DFT results

alpha-WO₃ (P4/nmm) by r2SCAN+rVV10 => work of adhesion to Pd(001) (r2SCAN+rVV10) 0.83 J m⁻²